Within r²SCAN with HSE06 band edges, interstitial Ag in β-Ga2O3 (space group C2/m) (in the growth that favours it most) is found to have an E_form (E_F at midgap) of 3.77 eV.

Within r²SCAN with HSE06 band edges, a N_O center in calcium dihydrogen pyrophosphate (space group No. 15) (Wyckoff 4e, fractional coordinates (0, 0.53, 0.25), defect formation energy minimized over allowed chemical potentials) is found to have an E_form (E_F at midgap) of 2.35 eV.

Within r²SCAN with HSE06 band edges, Al on Mg's site in SrMg3TiN4 (space group I41/a) (site 16f at 0.02 0.41 0.06, in the growth that favours it most) is found to have an E_form (E_F at midgap) of -0.33 eV.

An I_Te center in InSiTe3 (space group No. 162) (Δμ at the growth limit of lowest defect ΔH_f) was studied in r²SCAN+rVV10 with HSE06 band edges (remark: further charges may be stable), where its E_form (E_F at midgap) equals 0.68 eV.

Within r²SCAN with HSE06 band edges, a V_Sc center in discandium trisulfide (space group No. 70) (Wyckoff position 16g (0.12, 0.12, 0.38), chemical potential limit giving the lowest defect formation energy) is found to have an E_form (E_F at midgap) of 2.27 eV.

Within r²SCAN with HSE06 band edges, Ag vacancy in Na4AgF5 (space group Immm) (in the growth that favours it most) (remark: further charges may be stable; Its formation energy is below zero at every Fermi level, so either the crystal takes up this defect in bulk, or a competing phase that would limit it isn't listed) is found to have an E_form (E_F at midgap) of -0.83 eV.

A Se_Te center in ordered CdTe0.875Se0.125 (space group No. 216) (at (0, 0, 0) on Wyckoff site 4a, growth optimized to form this defect) was studied in r²SCAN+rVV10 with HSE06 band edges, where its E_form (E_F at midgap) equals 0.01 eV.

Within r²SCAN+rVV10 with HSE06 band edges, Y on In's site in YSc2In3Se6 (space group C2/m) (site 4h at 0 0.16 0.5, in the growth that favours it most) (remark: further charges may be stable) is found to have an E_form (E_F at midgap) of 2.14 eV.

Ag on Sn's site in Ag2SnTe2Se (space group Cmc21) (in the growth that favours it most) was studied in r²SCAN+rVV10 with HSE06 band edges (remark: further charges may be stable), where its E_form (E_F at midgap) equals 1.25 eV.

A V_Ag center in La3AgSiSe7 (space group No. 173) (Δμ at the growth limit of lowest defect ΔH_f) was studied in r²SCAN with HSE06 band edges, where its E_form (E_F at midgap) equals -0.12 eV.

A N_Te center in ordered ZnTe0.5Se0.5 (space group No. 8) (at (0.43, 0, 0.8) on Wyckoff site 2a, growth optimized to form this defect) was studied in r²SCAN+rVV10 with HSE06 band edges, where its E_form (E_F at midgap) equals 1.59 eV.

A P_Si center in barium metasilicate (space group No. 19) (Δμ at the growth limit of lowest defect ΔH_f) was studied in r²SCAN with HSE06 band edges, where its E_form (E_F at midgap) equals 0.29 eV.

Within r²SCAN with HSE06 band edges, a V_Ag center in KAg5S3 (space group No. 190) (Wyckoff position 6g (0.47, 0, 0), chemical potential limit giving the lowest defect formation energy) is found to have an E_form (E_F at midgap) of 0.76 eV.

A Si_P center in Na2Ge3P3 (space group No. 12) (Wyckoff position 4i (0.37, 0, 0.44), at the chemical potential limit that most favours the defect) was studied in r²SCAN with HSE06 band edges (remark: further charges may be stable), where its E_form (E_F at midgap) equals 0.87 eV.

Within r²SCAN with HSE06 band edges, a Si_N center in calcium carbodiimide (space group No. 166) (Δμ at the growth limit of lowest defect ΔH_f) (remark: further charges may be stable) is found to have an E_form (E_F at midgap) of 5.40 eV.

A Li_i center in brookite titanium(IV) oxide (space group No. 61) (Δμ at the growth limit of lowest defect ΔH_f) was studied in r²SCAN with HSE06 band edges (remark: further charges may be stable), where its E_form (E_F at midgap) equals -1.15 eV.

Within r²SCAN with HSE06 band edges, Al on Ga's site in GaAl3P4 (space group P-43m) (in the growth that favours it most) is found to have an E_form (E_F at midgap) of -0.03 eV.

Within r²SCAN with HSE06 band edges, a Co_Cd center in Ag4CdSi2S7 (space group No. 9) (Δμ at the growth limit of lowest defect ΔH_f) (remark: further charges may be stable) is found to have an E_form (E_F at midgap) of 0.13 eV.

A Ho atom occupying a Pb lattice site in PbTeO3 (space group P4_1) (at the defect's most favorable μ limit) was studied in r²SCAN with HSE06 band edges, where its E_form (E_F at midgap) equals 0.64 eV.

Within r²SCAN with HSE06 band edges, a Li_Sr center in ordered Sr0.5Ca0.5F2 (space group No. 166) (Δμ at the growth limit of lowest defect ΔH_f) (remark: further charges may be stable) is found to have an E_form (E_F at midgap) of -0.77 eV.

Within r²SCAN with HSE06 band edges, a H_i center in high-temperature yttrium tetrahydroborate (equilibrated with the crystal's decomposition phases) (remark: further charges may be stable) is found to have an E_form (E_F at midgap) of 1.11 eV.

A V_Se center in ordered RbSbSe1.5S0.5 (space group No. 1) (at (0.93, 0.46, 0.93) on Wyckoff site 1a, growth optimized to form this defect) was studied in r²SCAN+rVV10 with HSE06 band edges (remark: further charges may be stable), where its E_form (E_F at midgap) equals 0.94 eV.

Interstitial H in Ca3Si8P14 (space group P21/c) (in the growth that favours it most) was studied in r²SCAN with HSE06 band edges, where its E_form (E_F at midgap) equals 1.04 eV.

A Se_i center in ordered Hg0.25Zn0.75Se (space group No. 31) (Δμ at the growth limit of lowest defect ΔH_f) was studied in r²SCAN+rVV10 with HSE06 band edges, where its E_form (E_F at midgap) equals 1.69 eV.